Within r²SCAN, Tc7CN2 (P-6m2) is found to have a total magnetic moment per formula unit of 0.00 μB. NiCrSe2 (R3m) was studied in r²SCAN, where its magnetic moment equals 2.2 μB/formula unit. Within r²SCAN, Ta₂Be (No. 140) is found to have a magnetic moment of 0.00 μB/formula unit. Ag₂Cr₂O₇ (No. 2) was studied in r²SCAN+rVV10, where its magnetic moment equals 0.00 μB/formula unit.